r²SCAN+U run on Al2V2O7 (space group No. 15) finished: average on-site IFC (Al) = 349 N/m, average on-site IFC (V) = 500 N/m, average on-site IFC (O) = 259 N/m
r²SCAN+rVV10 run on wurtzite aluminium antimonide finished: average on-site IFC (Al) = 133 N/m, average on-site IFC (Sb) = 147 N/m
r²SCAN run on ordered Ga1.5Al0.5O3 (space group No. 2) finished: average on-site IFC (Ga) = 352 N/m, average on-site IFC (Al) = 292 N/m, average on-site IFC (O) = 275 N/m
r²SCAN run on rubidium hexafluorohafnate(IV) (Rb2HfF6) (space group No. 164) finished: average on-site IFC (Rb) = 34 N/m, average on-site IFC (Hf) = 511 N/m, average on-site IFC (F) = 112 N/m
r²SCAN+U run on Ba2NiRuO6 (space group No. 166) finished: average on-site IFC (Ba) = 81 N/m, average on-site IFC (Ni) = 190 N/m, average on-site IFC (Ru) = 547 N/m, average on-site IFC (O) = 151 N/m
r²SCAN+rVV10 run on MgHgTe2 (space group Pmn21) finished: average on-site IFC (Mg) = 80 N/m, average on-site IFC (Hg) = 63 N/m, average on-site IFC (Te) = 98 N/m
r²SCAN run on V5Ge3B (space group P63/mcm) finished: average on-site IFC (V) = 210 N/m, average on-site IFC (Ge) = 201 N/m, average on-site IFC (B) = 196 N/m
r²SCAN+rVV10 run on YAlTe2 (space group No. 6) finished: average on-site IFC (Y) = 100 N/m, average on-site IFC (Al) = 82 N/m, average on-site IFC (Te) = 96 N/m